Computed values

When CsKFe2O4 (I-4) is calculated with r²SCAN, the calculated direct band gap is 2.76 eV.
When Mg3Sb2 (magnesium antimonide) (P-3m1) is calculated with HSE06, the calculated direct band gap is 1.78 eV.